According to DFT (r2SCAN), Zr2Co (Cmcm) has a R(450 nm) of 55 %, a R(550 nm) of 57 %, a R(633 nm) of 56 % and a R(650 nm) of 57 %.

According to r2SCAN+rVV10, BaAl (P63/mmc) has a R(450 nm) of 41 %, a R(550 nm) of 46 %, a R(633 nm) of 46 % and a R(650 nm) of 46 %.